Simulation summary

Within HSE06 hybrid DFT, Hg2ZnSSe2 (space group Cm) is found to have a computed band gap Eg of 0.6 eV.